Ni2Ag15O3 in P-3m1
functional: r2SCAN meta-GGA
theoretical density: 9.68 g/cm³
formation energy ΔE_cp relative to the most competing phases: 15 meV atom⁻¹
cohesive energy: 3.31 eV atom⁻¹
N(E_F): 0.29 per eV per atom

monoclinic KCsIBr in C2/m
functional: GGA-PBE
theoretical density: 2.66 g/cm³
formation energy ΔE_cp relative to the most competing phases: 55 meV atom⁻¹
cohesive energy: 2.69 eV atom⁻¹

hexagonal Re3YB2 in P6/mmm
functional: r2SCAN meta-GGA
theoretical density: 13.42 g/cm³
formation energy ΔE_cp relative to the most competing phases: 185 meV atom⁻¹
cohesive energy: 6.74 eV atom⁻¹
N(E_F): 0.62 per eV per atom

orthorhombic Ga2HgTe4 in Cmc21
functional: r2SCAN meta-GGA
theoretical density: 6.15 g/cm³
cohesive energy: 2.53 eV atom⁻¹
measured: Ga2HgTe4 (defect chalcopyrite or defect stannite): density = 6.42 g/cm³ (298 K)